DFT results

TlPuCl4 (space group C2/c, #15)
functional: r2SCAN+rVV10
size of the spin moment per plutonium atom with spin-orbit interaction included: 4.52 μ_B
net spin moment μ_S from a spin-orbit calculation: 4.86 μB per formula unit

ZnPaCl6 (space group C2/m, #12)
functional: r2SCAN+rVV10
size of the spin moment per protactinium atom with spin-orbit interaction included: 0.85 μ_B
net spin moment μ_S from a spin-orbit calculation: 0.93 μB per formula unit